Computed values

When Sr2Ga3Al5 (Ibam) is calculated with r2SCAN meta-GGA, the bare plasma frequency ω$_{pl}$ is 3.62 eV, the Fermi velocity v$_{F}$ (rms) is 7.01 ×10⁵ m/s, the bulk resistivity × electron mean free path is 28.0 ×10⁻¹⁶ Ω m², the lowest Drude plasma frequency is 2.22 eV, the largest principal plasma frequency is 4.32 eV and the product of bulk resistivity and mean free path (ρ$_{0λ}$) along the optimal axis is 20.5 ×10⁻¹⁶ Ω m².
We ran G0W0 from r2SCAN (with r2SCAN's spin-orbit coupling added) on BeTe$_{4}$Zn$_{3}$ (#215) and found that its computed smallest direct gap from G0W0 with spin-orbit coupling is 2.88 eV and its computed offset of the smallest direct gap above the band gap in G0W0 with SOC is 0.00 eV.
When GdO$_{8}$RbSe$_{2}$ (#12) is calculated with r2SCAN meta-GGA, the number of 4p electrons per rubidium atom in filled states is 6.0, the rubidium 4p band centre (filled states only, valence band top at zero) is -7.67 eV, the number of 5d electrons per gadolinium atom in filled states is 1.1, the gadolinium 5d band centre (filled states only, valence band top at zero) is -3.03 eV, the number of 4f electrons per gadolinium atom in filled states is 7.1 and the gadolinium 4f band centre (filled states only, valence band top at zero) is -2.06 eV.
When CsH$_{6}$IrSr (#149) is calculated with r2SCAN shifted to the HSE06 gap, the absorption threshold for vertical transitions at α = 1 μm⁻¹ is 4.16 eV, the computed absorption onset relative to the band gap is 0.42 eV, the absorption threshold for vertical transitions at α = 10 μm⁻¹ is 4.98 eV, the direct-transition absorption coefficient α(589 nm) is 0.00 per μm and the maximum theoretical PV efficiency for a 0.5-micrometer-thick absorber (direct absorption only) is 0.1 %.
We ran HSE06 + SOC on holes in Ga$_{2}$SrTe$_{4}$ (#66) and found that its thermopower S with 1e+18 carriers/cm³ at 900 K is 511 μV/K, its thermopower S with 1e+19 carriers/cm³ at 900 K is 437 μV/K, its thermopower S with 1e+20 carriers/cm³ at 900 K is 251 μV/K and its thermopower S with 1e+21 carriers/cm³ at 900 K is 105 μV/K.
We ran r2SCAN meta-GGA on AgF$_{6}$Hg$_{2}$Tc (#10) and found that its d$_{NN}$(Tc–F) is 1.92 Å, its d$_{NN}$(Ag–F) is 2.34 Å and its d$_{NN}$(Hg–F) is 2.69 Å.
When an atomically thin sheet of At$_{2}$Pb (180°-twisted bilayer, At-on-At stacking) is calculated with SCAN+rVV10, the binding energy per unit area between the two layers is 0.108 J m⁻².
We ran r2SCAN shifted to the HSE06 gap on Sr3LuRhO6 (R-3c) and found that its long-wavelength refractive index is 2.04, its ion-clamped dielectric constant is 4.16, its refractive index at 589 nm is 2.09, its double refraction at long wavelengths is 0.118, its birefringence at 589 nm is 0.132 and its Abbe number is 31.
We ran r2SCAN+U+rVV10 on FeZrCl6 (C2/c) and found that its total magnetic moment per atom is 0.00 μ_B/atom.
We ran r2SCAN meta-GGA on layered Li$_{2}$MnO$_{3}$ (#12) and found that its shear modulus is 91 GPa and its Young's modulus is 220 GPa.
We ran r2SCAN meta-GGA on CoTi$_{6}$Zn (#139) and found that its absolute value of eQV_zz/h at the zinc nucleus is 3.68 MHz and its highest ν$_{NQR}$(Zn) is 1.10 MHz.
We ran r2SCAN meta-GGA on Ti3Ta2C4 (C2/m) and found that its DOS at the Fermi level (SOC included) is 0.28 per eV per atom and its cohesion energy calculated with SO coupling is 7.49 eV/atom.
We ran HSE06 hybrid DFT on AgCsF$_{5}$ (#71) and found that its computed bandgap is 1.37 eV.
We ran HSE06 hybrid DFT on GaMn$_{6}$Si$_{5}$Zr (#187) and found that its total magnetic moment per atom is 1.65 μ_B/atom.
When Cd$_{3}$MnTe$_{4}$ (#215) is calculated with HSE06 hybrid DFT (remark: not the ground state), the total magnetic moment per atom is 0.62 μ_B/atom.
When Ba$_{2}$S$_{8}$Sn$_{3}$ (#12) is calculated with HSE06 hybrid DFT, the computed minimum direct energy gap is 2.15 eV, the computed band-gap energy (incl. SOC) is 1.95 eV and the computed SOC-corrected minimum direct gap is 2.15 eV.